Calculated properties

Compound	Symmetry	System	Theory	Remark	Surface energy γ [J m⁻²]
half-Heusler MnPtSn	-	(110) slab	DFT-r2SCAN	-	1.18
BaCuMnSe3	Cmcm	(110) slab, 3.8 Å film	DFT-r2SCAN	-	0.39
pyrochlore scandium pyrogermanate	-	(100) slab	DFT-r2SCAN	perhaps lowered by a distortion	2.08
BaAg4Zn4	I4/m	(001) surface, 9.1 Å film	DFT-HSE06	doubtful: it includes the strain energy of another functional's geometry	0.75